1. Co2 Y2 Zr1 (Immm): r²SCAN energy above hull 101 meV/atom, cohesive energy 4.75 eV/atom, states at Fermi level 0.84 per eV per atom, unenhanced Sommerfeld coefficient 9.85 mJ/(mol K²), density 6.21 g/cm³
2. Al6 As1 N5 (P31m): GGA-PBEsol mean electronic relative permittivity 5.884, mean linear thermal expansion coefficient at 300 K 3.831 10⁻⁶/K, mean Grüneisen parameter at 300 K 0.811, heat capacity at constant pressure at 300 K 204.8 J/(mol K), entropy at 298.15 K 163.9 J/(mol K), long-wavelength refractive index (mean over directions) 2.426
3. Ag3 Ir2 Li1 O6 (C2/m): r²SCAN energy above hull 24 meV/atom, cohesive energy 4.25 eV/atom, states at Fermi level 0.24 per eV per atom, unenhanced Sommerfeld coefficient 6.7 mJ/(mol K²), density 8.87 g/cm³, formation energy with spin-orbit coupling -0.815 eV/atom
4. Al5 Ir3 La2 (Ibam): r²SCAN energy above hull 32 meV/atom, cohesive energy 5.60 eV/atom, states at Fermi level 0.50 per eV per atom, unenhanced Sommerfeld coefficient 11.7 mJ/(mol K²), density 8.60 g/cm³, formation energy with spin-orbit coupling -0.874 eV/atom
5. C5H7CdCl2N3O3 (P-1): r2SCAN+rVV10 isochoric heat capacity (50 K) 65 J/(mol K), isochoric heat capacity (100 K) 126 J/(mol K), isochoric heat capacity (200 K) 197 J/(mol K), isochoric heat capacity (298 K) 252 J/(mol K), isochoric heat capacity (600 K) 359 J/(mol K), isochoric heat capacity (1000 K) 428 J/(mol K)
6. Co1 Ni1 Sb2 Zr2 (P-4m2): PBEsol+DMFT electronic heat capacity coefficient γ 6.708 mJ/(mol K²)
7. Ge3 V5 (P6_3/mcm), ε_biax = +3% in the (0001) plane: PBEsol+DMFT electronic heat capacity coefficient γ 33.080 mJ/(mol K²)
8. Cr1 Fe14 Zn1 (Cmmm): r²SCAN energy above hull 35 meV/atom, cohesive energy 4.37 eV/atom, states at Fermi level 0.53 per eV per atom, unenhanced Sommerfeld coefficient 20.0 mJ/(mol K²), density 7.85 g/cm³
9. Ba1 Pd1 Si1 (P2_13): r²SCAN vibrational entropy (50 K) 16.2 J/(mol K), vibrational entropy (100 K) 44.1 J/(mol K), vibrational entropy (200 K) 84.9 J/(mol K), vibrational entropy (298 K) 112.2 J/(mol K), vibrational entropy (600 K) 162.9 J/(mol K), vibrational entropy (1000 K) 200.7 J/(mol K)
10. Al1 Nb6 Sb1 (Pm-3), periodic 1/1 multilayer: PBEsol+DMFT electronic heat capacity coefficient γ 37.568 mJ/(mol K²)
11. Co1 Pt2 (I4_1/amd): PBEsol+DMFT electronic heat capacity coefficient γ 63.48 mJ/(mol K²)
12. N8 Si1 Ti7 (Fm-3m): r²SCAN isochoric heat capacity (50 K) 16 J/(mol K), isochoric heat capacity (100 K) 86 J/(mol K), isochoric heat capacity (200 K) 218 J/(mol K), isochoric heat capacity (298 K) 291 J/(mol K), isochoric heat capacity (600 K) 366 J/(mol K), isochoric heat capacity (1000 K) 387 J/(mol K)
13. Hf2 Pd1 W1 (P4/mmm): PBEsol+DMFT electronic heat capacity coefficient γ 6.600 mJ/(mol K²)
14. Co1 Ni2 Se4 (Cm): r²SCAN energy above hull 56 meV/atom, cohesive energy 3.77 eV/atom, states at Fermi level 0.43 per eV per atom, unenhanced Sommerfeld coefficient 7.14 mJ/(mol K²), density 6.95 g/cm³
15. Cs2UCl6 (P-3m1): r2SCAN+U isochoric heat capacity (50 K) 124.2 J/(mol K), isochoric heat capacity (100 K) 175.5 J/(mol K), isochoric heat capacity (200 K) 207.9 J/(mol K), isochoric heat capacity (298 K) 216.0 J/(mol K), isochoric heat capacity (600 K) 222.3 J/(mol K), isochoric heat capacity (1000 K) 224.1 J/(mol K)
16. O12 Pt3 Pu1 Rb2 (R-3m): r²SCAN energy above hull 61 meV/atom, cohesive energy 4.33 eV/atom, states at Fermi level 0.09 per eV per atom, unenhanced Sommerfeld coefficient 3.6 mJ/(mol K²), density 7.32 g/cm³, formation energy with spin-orbit coupling -1.280 eV/atom